With DFT (r2SCAN), we obtain for SnPb$_3$S$_3$Se (R3m) a unit cell volume (hexagonal axes, Z = 3) of 643.2 Å³.
With MACE-MPA-0 (machine-learned potential), we obtain for Y2AgAuTi4O12 (Pm) a unit cell volume of 244.0 Å³ and a number of formula units Z of 1.
Calculations on MgCoO$_3$ (Cmcm) with DFT (r2SCAN) yield a unit cell volume of 172.2 Å³ and a number of atoms in the cell of 20.
With optB88-vdW, we obtain for CsCl-type RhIn a unit cell volume of 34.40 Å³ and a number of atoms in the cell of 2.
With DFT (r2SCAN), we obtain for ScZnGa (P63mc) a unit cell volume (Z = 2) of 104.2 Å³.
Calculations on BaPb$_6$Ti$_7$O$_{21}$ (P4mm) with r2SCAN+rVV10 yield a unit cell volume (35 atoms) of 439.6 Å³.
With DFT (r2SCAN), we obtain for Hf$_{15}$ReO$_{32}$ (P1) a unit cell volume (48 atoms) of 550.6 Å³.
With hybrid DFT (HSE06), we obtain for glaserite K$_3$Na(SO$_4$)$_2$ a unit cell volume (14 atoms) of 209.0 Å³.
Calculations on Cd$_6$Se$_5$Te (P$\bar{3}$m1) with DFT (r2SCAN) yield a unit cell volume (Z = 1) of 286.3 Å³.
With DFT (LDA), we obtain for ZrAuGa$_2$ (P4/mmm) a unit cell volume (4 atoms) of 66.72 Å³.
Calculations on ZnWF6 (R-3) with DFT (PBEsol) yield a unit cell volume (hexagonal axes, Z = 3) of 314.0 Å³.
Calculations on Sn$_2$Pb$_5$Si (R3m) with PET-OMat-S (machine-learned potential) yield a unit cell volume (hexagonal axes) of 925.2 Å³ and a number of formula units Z of 3.
Calculations on TaNb$_5$N$_6$ (P$\bar{6}$2m) with DFT (r2SCAN) yield a unit cell volume (12 atoms) of 130.2 Å³.
With DFT (PBEsol), we obtain for PbCdSSe (R3m) a unit cell volume (hexagonal axes) of 367.9 Å³, a number of atoms in the cell of 12 and a volume per atom of 30.66 Å³.
Calculations on Ta$_2$Co$_3$Ga (P6$_3$/mmc) with DFT (r2SCAN) yield a unit cell volume of 163.0 Å³ and a number of formula units Z of 2.
With DFT (r2SCAN), we obtain for LiMgSBr (P4/nmm) a unit cell volume of 152.3 Å³ and a number of atoms in the cell of 8.
With DFT (PBEsol), we obtain for PtSeTe (C2/m) a unit cell volume (Z = 4) of 270.6 Å³.
Calculations on TlY(CO$_3$)$_2$ (C2/c) with DFT (r2SCAN) yield a unit cell volume of 539.2 Å³, a number of formula units Z of 4 and a volume per atom of 13.48 Å³.
Calculations on Bi2ScO4Br (P4/mmm) with DFT (r2SCAN) yield a unit cell volume of 131.7 Å³ and a number of atoms in the cell of 8.
Calculations on LiAsSe$_2$ (P2$_1$/c) with r2SCAN+rVV10 yield a unit cell volume (16 atoms) of 349.1 Å³ and a volume per atom of 21.82 Å³.
With DFT (PBEsol), we obtain for AgBiS$_2$ (R$\bar{3}$m) a unit cell volume (hexagonal axes, 12 atoms) of 335.0 Å³.
Calculations on Sc2TeSe (P-6m2) with PET-OMat-S (machine-learned potential) yield a unit cell volume of 92.85 Å³ and a number of formula units Z of 1.
With DFT (r2SCAN), we obtain for Y2PtGe6 (Amm2) a unit cell volume (Z = 2) of 362.3 Å³.
With DFT (PBEsol), we obtain for Li$_3$Ga$_2$ (R$\bar{3}$m) a unit cell volume (hexagonal axes) of 219.6 Å³ and a number of atoms in the cell of 15.